{"compound": "ordered SnSe0.5S1.5", "space_group": "Cm", "system": "at 300 K", "method": "r²SCAN+rVV10", "cubic force at classical thermal amplitudes (% of harmonic)": 16, "100 × τ_4ph⁻¹/τ_total⁻¹ for heat-carrying modes": 4, "off-diagonal contribution to lattice thermal conductivity in percent": 1}
{"compound": "TlYSe2", "space_group": "R-3m", "system": "at 300 K", "method": "r²SCAN+rVV10", "cubic force at classical thermal amplitudes (% of harmonic)": 21, "100 × τ_4ph⁻¹/τ_total⁻¹ for heat-carrying modes": 19, "off-diagonal contribution to lattice thermal conductivity in percent": 4}
{"compound": "Sc2Te5O13", "space_group": "P-1", "system": "at 600 K", "method": "r²SCAN+rVV10", "cubic force at classical thermal amplitudes (% of harmonic)": 21, "100 × τ_4ph⁻¹/τ_total⁻¹ for heat-carrying modes": 14, "off-diagonal contribution to lattice thermal conductivity in percent": 44}
{"compound": "Ba2SrIn2O6", "space_group": "I4/mmm", "system": "at 300 K", "method": "r2SCAN meta-GGA", "cubic force at classical thermal amplitudes (% of harmonic)": 18, "100 × τ_4ph⁻¹/τ_total⁻¹ for heat-carrying modes": 16, "off-diagonal contribution to lattice thermal conductivity in percent": 18}
{"compound": "Na4Al3Ge3O12I", "space_group": "P-43n", "system": "at 300 K", "method": "r2SCAN meta-GGA", "cubic force at classical thermal amplitudes (% of harmonic)": 16, "100 × τ_4ph⁻¹/τ_total⁻¹ for heat-carrying modes": 15, "off-diagonal contribution to lattice thermal conductivity in percent": 17}
{"compound": "PtGeSeS2", "space_group": "C2/m", "system": "at 300 K", "method": "r²SCAN+rVV10", "cubic force at classical thermal amplitudes (% of harmonic)": 16, "100 × τ_4ph⁻¹/τ_total⁻¹ for heat-carrying modes": 10, "off-diagonal contribution to lattice thermal conductivity in percent": 0.00}
{"compound": "CuB2S4O16", "space_group": "P-1", "system": "at 300 K", "method": "r2SCAN meta-GGA", "cubic force at classical thermal amplitudes (% of harmonic)": 13}
{"compound": "KCrS2", "space_group": "R-3m", "system": "at 300 K", "method": "r2SCAN meta-GGA", "cubic force at classical thermal amplitudes (% of harmonic)": 17, "100 × τ_4ph⁻¹/τ_total⁻¹ for heat-carrying modes": 9, "off-diagonal contribution to lattice thermal conductivity in percent": 1}
{"compound": "Sr4N2S", "space_group": "Cmcm", "system": "at 300 K", "method": "r2SCAN meta-GGA", "cubic force at classical thermal amplitudes (% of harmonic)": 18, "100 × τ_4ph⁻¹/τ_total⁻¹ for heat-carrying modes": 14, "off-diagonal contribution to lattice thermal conductivity in percent": 15}
{"compound": "Ba2SiTe2S2", "space_group": "P21/m", "system": "at 300 K", "method": "r²SCAN+rVV10", "cubic force at classical thermal amplitudes (% of harmonic)": 19, "100 × τ_4ph⁻¹/τ_total⁻¹ for heat-carrying modes": 9, "off-diagonal contribution to lattice thermal conductivity in percent": 6}
{"compound": "ordered Sr0.5Ca0.5F2", "space_group": "I41/amd", "system": "at 300 K", "method": "r2SCAN meta-GGA", "cubic force at classical thermal amplitudes (% of harmonic)": 20, "100 × τ_4ph⁻¹/τ_total⁻¹ for heat-carrying modes": 9, "off-diagonal contribution to lattice thermal conductivity in percent": 12}
{"compound": "HfRhCa2O6", "space_group": "P21/c", "system": "at 600 K", "method": "r2SCAN meta-GGA", "cubic force at classical thermal amplitudes (% of harmonic)": 22, "100 × τ_4ph⁻¹/τ_total⁻¹ for heat-carrying modes": 13, "off-diagonal contribution to lattice thermal conductivity in percent": 20}
{"compound": "MnCaSiO4", "space_group": "Pnma", "system": "at 300 K", "method": "r²SCAN+U", "cubic force at classical thermal amplitudes (% of harmonic)": 14, "100 × τ_4ph⁻¹/τ_total⁻¹ for heat-carrying modes": 6, "off-diagonal contribution to lattice thermal conductivity in percent": 9}
{"compound": "SnCrGaO6", "space_group": "P42nm", "system": "at 300 K", "method": "r²SCAN+U", "cubic force at classical thermal amplitudes (% of harmonic)": 15, "100 × τ_4ph⁻¹/τ_total⁻¹ for heat-carrying modes": 6, "off-diagonal contribution to lattice thermal conductivity in percent": 10}
{"compound": "MnIn2F8", "space_group": "C2/m", "system": "at 300 K", "method": "r²SCAN+U", "cubic force at classical thermal amplitudes (% of harmonic)": 20, "100 × τ_4ph⁻¹/τ_total⁻¹ for heat-carrying modes": 20, "off-diagonal contribution to lattice thermal conductivity in percent": 20}
{"compound": "FeVO4", "space_group": "Cmcm", "system": "at 600 K", "method": "r²SCAN+U", "cubic force at classical thermal amplitudes (% of harmonic)": 21, "100 × τ_4ph⁻¹/τ_total⁻¹ for heat-carrying modes": 10, "off-diagonal contribution to lattice thermal conductivity in percent": 11}